Q: What does r²SCAN+D3(BJ)-ATM give for the magnesium silver titanium sulfide MgAg₂TiS₄ [I-4]?
A: The unit-cell volume (Z = 2) is 358.3 Å³.

Q: What does BLYP give for hexagonal NiSe [P6₃/mmc]?
A: The volume of the conventional unit cell is 68.96 Å³, the number of formula units Z is 2 and the volume per atom is 17.24 Å³.

Task: estimate the r2SCAN meta-GGA result for KNi4Be2As2 [I4/mmm].
Answer: unit cell volume 263.5 Å³ and number of formula units Z 2

Task: estimate the optB88-vdW result for scheelite-type NaO₄I [I4₁/a].
Answer: unit-cell volume 347.4 Å³, number of atoms in the cell 24 and volume per atom 14.47 Å³

Q: What does r2SCAN meta-GGA give for the bismuth rhodium telluride BiRhTe [P2₁3]?
A: The cell volume V is 283.2 Å³ and the number of atoms in the cell is 12.

Q: What does r²SCAN+rVV10 give for the cesium scandium arsenide Cs₃ScAs₂ [Ibam]?
A: The unit cell volume (24 atoms) is 949.7 Å³.

Task: estimate the HSEsol+SOC result for HfB [Cmcm].
Answer: cell volume V (8 atoms) 101.4 Å³

Task: estimate the r2SCAN meta-GGA result for intermetallic HfFe [Cmcm].
Answer: unit cell volume (Z = 4) 134.6 Å³

Q: What does LAK give for Ba2GdInSe5 [Cmc21]?
A: The conventional cell volume is 1150 Å³ and the number of formula units Z is 4.

Task: estimate the r2SCAN meta-GGA result for the hafnium molybdenum oxide HfMoO₅ [I4mm].
Answer: unit cell volume 267.2 Å³ and number of atoms in the cell 14

Task: estimate the SevenNet-l3i5 (machine-learned potential) result for the rubidium aluminum telluride RbAlTe₂ [C2/c].
Answer: unit-cell volume (Z = 4) 656.0 Å³

Task: estimate the DFT (PBEsol) result for the zirconium aluminum nitride Zr₂AlN [C2/m].
Answer: conventional cell volume (8 atoms) 128.8 Å³

Q: What does HISS give for Zr3As4 [I-43d]?
A: The unit cell volume is 534.1 Å³ and the number of formula units Z is 4.

Q: What does DFT (PBEsol) give for AlKSeS [C2]?
A: The cell volume V (16 atoms) is 444.8 Å³.

Q: What does r²SCANh give for the rubidium silver telluride RbAg₃Te₂ [C2/m]?
A: The conventional cell volume (Z = 4) is 699.4 Å³.

Task: estimate the r2SCAN meta-GGA result for MnB [Cmcm].
Answer: cell volume 66.72 Å³, number of formula units Z 4 and volume per atom 8.339 Å³

Task: estimate the SevenNet-l3i5 (machine-learned potential) result for intermetallic NiLuZn [P-62m].
Answer: volume of the conventional unit cell (9 atoms) 155.3 Å³ and volume per atom 17.26 Å³

Q: What does r2SCAN meta-GGA give for Sn₂Si₃CGe₄ [Imm2]?
A: The cell volume (20 atoms) is 427.6 Å³.

Task: estimate the SOGGA result for intermetallic FePt₄Pd₃ [I4/mmm].
Answer: unit cell volume (Z = 2) 228.7 Å³

Q: What does DFT (PBEsol) give for intermetallic Ti₂TaBi [P4/mmm]?
A: The unit-cell volume is 73.35 Å³ and the number of formula units Z is 1.

Q: What does BEEF-vdW give for ordered IrGa₀.₂Al₀.₈ [P4/mmm]?
A: The conventional cell volume (10 atoms) is 139.0 Å³.

Q: What does PET-OMAD-S (machine-learned potential) give for NaCl-type SnSe?
A: The cell volume (Z = 4) is 210.3 Å³.

Q: What does rev-vdW-DF2 give for the mercury zirconium sulfide HgZrS₂ [P-1]?
A: The unit cell volume (Z = 2) is 203.0 Å³.

Q: What does PET-OMAD-S (machine-learned potential) give for the lead tin selenide Pb₅SnSe₆ [C2/m]?
A: The unit cell volume is 674.2 Å³, the number of atoms in the cell is 24 and the volume per atom is 28.09 Å³.